First-principles data

With BEEF-vdW, on RPBE's structures, we obtain for the (1 0 0) facet of filled skutterudite BaPt4Ge12 (slab: large) a ΔE_ads of H* (DFT, BEEF-vdW) of -0.03 eV, a CO adsorption energy (BEEF-vdW) of -0.80 eV and a ΔE_H* − ΔE_CO* (BEEF-vdW) of 0.77 eV.